Formula & Space group & Method & Average distance between Zn and its 4 nearest neighbours [angstrom] & Average distance between Cd and its 4 nearest neighbours [angstrom] \\
\hline
ordered Zn₀.₃₇₅Cd₀.₆₂₅S & Cm, no. 8 & DFT-PBEsol & 2.346 & 2.514 \\